| formula | symmetry | system | functional | remark | result | observed |
|---|---|---|---|---|---|---|
| tetragonal Pr1 Si2 | I4$_{1}$/amd, tetragonal | - | r2SCAN meta-GGA | - | formation energy from the elements -0.6 eV/atom | Pr1 Si2 (phase not stated): formation enthalpy -184.5 kJ/mol, or -0.6374 eV/atom |
| HfZrMoIr | F-43m | (110) surface, 6.9 Å film | DFT (PBEsol) | - | electron work function 4.4 eV | - |
| orthorhombic Cu2 Ga3 Ni1 Sc2 Zr1 | Amm2, orthorhombic | - | r2SCAN meta-GGA | - | absolute value of the nuclear quadrupole coupling constant of zirconium 11.0 MHz; Zr NQR frequency ν$_{NQR}$ (highest line) 3.11 MHz; electric field gradient V$_{zz}$ at Ni 3.02 ×10²¹ V/m²; η$_{Q}$(Ni) 0.20; absolute value of the nuclear quadrupole coupling constant of nickel 11.8 MHz; Ni NQR frequency ν$_{NQR}$ (highest line) 5.95 MHz | - |
| B2NAs | C2 | sheet, 1 layer | r²SCAN+D3(BJ) | - | cleaving energy 0.1 J m-2 | - |
| triclinic C$_{16}$H$_{20}$Cu$_{2}$MgN$_{2}$O$_{22}$ | P-1, triclinic | - | r²SCAN+rVV10 shifted to the HSE06 gap | - | refractive index for 589 nm light polarised at an angle of 52° to the b-axis 1.49; principal index of refraction at λ = 589 nm with vibration direction 22° from c 1.90; refractive index for 589 nm light polarised at an angle of 38° to the b-axis 2.04 | - |
| rhombohedral O6 Pb2 Pt1 Zn1 | R3, rhombohedral | - | r2SCAN meta-GGA | doubtful: the gap is so narrow that the bands may be inverted | reciprocal of the direction-averaged inverse hole effective mass 1.571 m_e | - |
| tetragonal I1 O4 Tl1 | I4$_{1}$/a, tetragonal | electron carriers | r²SCAN with spin–orbit coupling | - | peak thermoelectric power factor per relaxation time at 300 K 14 ×10¹⁰ W/(m K² s); peak thermoelectric power factor per relaxation time at 600 K 31 ×10¹⁰ W/(m K² s); peak thermoelectric power factor per relaxation time at 900 K 40 ×10¹⁰ W/(m K² s) | - |
| orthorhombic Ni4 Pb1 Sc1 | Cmmm, orthorhombic | - | DFT (PBEsol) | - | lowest zone-center optical phonon frequency (negative if imaginary) -41.55 cm^-1 | - |
| BeGeP2 | I-42d | Sb on Ge's site, in the growth that favours it most | r²SCAN with HSE06 band edges | further charges may be stable | defect formation energy at the valence band maximum (q = +1) 0.43 eV; defect formation energy at the valence band maximum (q = 0) 1.82 eV | - |
| orthorhombic Dy2 Ni1 Sn6 | Cmmm, orthorhombic | - | r2SCAN meta-GGA | - | partial DOS of Dy 5d states at E$_{F}$ per eV and Dy atom 0.46; partial DOS of Ni 3d states at E$_{F}$ per eV and Ni atom 0.26; partial DOS of Sn 5s states at E$_{F}$ per eV and Sn atom 0.029; partial DOS of Sn 5p states at E$_{F}$ per eV and Sn atom 0.23 | - |
| monoclinic Ag8 Pd3 | C2/m, monoclinic | (100) surface plane, thickness t = 8.6 Å | DFT-LDA | - | electron work function 4.8 eV | - |
| monoclinic O4 Ta1 Y1 | P2$_{1}$/c, monoclinic | valence-band holes | HSE06 with spin–orbit coupling | - | absolute Seebeck coefficient S(T = 300 K) at doping level N = 1e+18 cm⁻³ 644 uV/K; absolute Seebeck coefficient S(T = 300 K) at doping level N = 1e+19 cm⁻³ 446 uV/K; absolute Seebeck coefficient S(T = 300 K) at doping level N = 1e+20 cm⁻³ 252 uV/K; absolute Seebeck coefficient S(T = 300 K) at doping level N = 1e+21 cm⁻³ 89 uV/K | - |
| trigonal Cl2 Pb2 S1 | P-3m1, trigonal | - | r²SCAN+rVV10 | - | E above hull 65 meV/atom; E$_{coh}$ 3.46 eV/atom; density ρ 6.02 g cm⁻³; formation energy per atom including spin-orbit coupling -0.969 eV/atom | - |
| orthorhombic As2 Fe1 Mn3 | Ibam, orthorhombic | - | r2SCAN meta-GGA | - | plasma frequency ω$_{p}$ 2.20 eV; RMS Fermi velocity 3.00 ×10⁵ m/s; bulk resistivity × electron mean free path 32.8 ×10⁻¹⁶ Ω m²; smallest principal plasma frequency 1.19 eV; ħω_p (max) 2.59 eV; figure of merit ρλ along the optimal transport axis 23.8 ×10⁻¹⁶ Ω m² | - |
| Ca5PtAg2 | Pbam | - | r2SCAN meta-GGA | - | DOS at the Fermi level 0.53 per eV per atom | - |
| trigonal Cu1 Rh5 | P-3m1, trigonal | wavelength: 800, thickness: 10 | r²SCAN, from the optical spectrum | - | plasma frequency of the Drude term 7.64 eV | - |
| interface of In$_{0.6875}$Ga$_{0.3125}$As$_{0.25}$Sb$_{0.75}$ with InAsSb (Sb content 37.5%) on a (001) In$_{0.1875}$Al$_{0.8125}$Sb substrate | - | - | HSE06 with spin–orbit coupling | a layer has next to no gap | valence band offset E$_{v}$(In$_{0.6875}$Ga$_{0.3125}$As$_{0.25}$Sb$_{0.75}$) − E$_{v}$(InAs$_{0.625}$Sb$_{0.375}$) 0.212 eV | - |
| rock-salt ErSb | Fm-3m | holes | r²SCAN with spin–orbit coupling | The undoped crystal's own electrons and holes change the coefficient by 10 μV/K or more up to 10²¹ per cm³ at 300 K, up to 10²¹ at 600 K and up to 10²¹ at 900 K, and the second set's often at heavier doping and lower temperature too. Those values, of which some even have their sign reversed, hang on the overlap, and on giving electrons and holes the same relaxation time. r2SCAN can close a real gap. In the DFT code and without spin-orbit coupling, HSE06 gives these bands no gap | absolute Seebeck coefficient S(T = 900 K) at doping level N = 1e+18 cm⁻³ -18 uV/K; absolute Seebeck coefficient S(T = 900 K) at doping level N = 1e+19 cm⁻³ -18 uV/K; absolute Seebeck coefficient S(T = 900 K) at doping level N = 1e+20 cm⁻³ -16 uV/K; absolute Seebeck coefficient S(T = 900 K) at doping level N = 1e+21 cm⁻³ 8 uV/K | - |
| triclinic S1 Te1 | P1, triclinic | - | r²SCAN+rVV10 | - | elastic shear modulus 11.5 GPa; elastic modulus (E) 29.1 GPa; ν 0.27; density ρ 4.64 g cm⁻³; hydrostatic bulk modulus 16.4 GPa; A$_{U}$ 5.9 | - |
| orthorhombic Pb3 Se2 Sn1 Te2 | Fmm2, orthorhombic | - | optB86b-vdW | - | energy of mixing ΔE$_{mix}$ (reference states: Pb$_{2}$SeTe and Sn$_{2}$SeTe, both in space group Pmm2) 2.856 meV/atom | - |
| covellite CuS | P63/mmc | - | r²SCAN with spin–orbit coupling | The undoped crystal's own electrons and holes change the coefficient by 10 μV/K or more up to 10²¹ per cm³ at 300 K, up to 10²¹ at 600 K and up to 10²¹ at 900 K, and the second set's often at heavier doping and lower temperature too. Those values hang on the overlap, and on giving electrons and holes the same relaxation time. r2SCAN can close a real gap. HSE06 gives these bands no gap | σ/τ (undoped, 300 K) 240 ×10¹⁸ per Ω m s; σ/τ (undoped, 600 K) 230 ×10¹⁸ per Ω m s; σ/τ (undoped, 900 K) 230 ×10¹⁸ per Ω m s | - |
| monoclinic Cu2 In1 | C2/c, monoclinic | +2.4% equibiaxial strain in (010), other strain components zero | HSE06 hybrid DFT | - | calculated band gap 0.0 eV | - |
| C49-TiSi$_{2}$ | - | W in dilute solid solution | r2SCAN meta-GGA | it replaces Ti; with a chemical potential of -1.64 eV for the replaced atom | solution energy relative to the elemental solute 0.28 eV | - |
| orthorhombic Ir5 Ti6 | Cmmm, orthorhombic | V$_\text{Ir}^{×}$ center (site 1 of 3), 33-site supercell, μ_Ir at the Ir-rich limit | MACE-MPA-0 (machine-learned potential) | - | formation energy E$_{f}$ 2.3 eV | - |
| orthorhombic Bi2 Ca1 O9 Ta2 | Cmc2$_{1}$, orthorhombic | V$_\text{Ca}$ center | r²SCAN with HSE06 band edges | - | 0–0 transition energy for electron capture starting from charge state -1 3.40 eV; Franck–Condon shift for electron capture at charge -1 1.28 eV; mean phonon energy ħω for electron capture at q = -1 53 meV; lower limit on the Huang–Rhys factor for electron capture by a center of charge -1 24.0; configuration-coordinate crossing-point barrier for electron capture by the -1 charge state 0.88 eV; vertical emission energy for radiative electron capture by the -1 state 2.12 eV | - |
| orthorhombic Be1 Hg1 S2 | Pna2$_{1}$, orthorhombic | F$_\text{S}$ center, 4a site, fractional coordinates 0.11, 0.16, 0.6, growth limit where the defect forms most readily | r²SCAN with HSE06 band edges | - | defect formation energy at the valence band maximum (q = +1) 0.00 eV; defect formation energy at the valence band maximum (q = -1) 3.29 eV; defect formation energy at the valence band maximum (q = -2) 6.18 eV; defect formation energy at the valence band maximum (q = -3) 9.13 eV | - |
| orthorhombic Bi1 La3 O7 | Cmcm, orthorhombic | - | r2SCAN meta-GGA | - | average self-force constant of La 174 N/m; average self-force constant of Bi 478 N/m; average self-force constant of O 140 N/m | - |
| tetragonal In1 Rh5 Y4 | P4/mmm, tetragonal | - | r2SCAN meta-GGA | - | average Y Bader charge 1.61 e; average Rh Bader charge -1.39 e; average In Bader charge 0.52 e | - |
| triclinic Al2 Fe2 Si3 | P-1, triclinic | - | r2SCAN meta-GGA | - | density ρ 4.10 g cm⁻³; formation energy with respect to competing phases 57 meV/atom; E$_{coh}$ 4.56 eV/atom | - |
| orthorhombic As1 Cu1 Se2 | Pna2$_{1}$, orthorhombic | (100) surface plane, thickness t = 3.8 Å | HSE06 hybrid DFT | - | surface electron affinity 4.3 eV | - |
| tetragonal Mo5 Nb1 Rh2 | P-4m2, tetragonal | using the Ta$_{5}$NbRh$_{2}$ cell parameters | PBEsol+DMFT | - | calculated band gap 0.0 eV | - |
| orthorhombic Al1 Ba2 Ge2 | Ibam, orthorhombic | - | r2SCAN meta-GGA | - | average interband contribution to Im(ε) in the 800–2500 nm range 7.0 | - |